Computed values

yttrium aluminium monoclinic (Y4Al2O9), compare: mixture
functional: RPBE
bandgap computed using the RPBE functional: 4.47 eV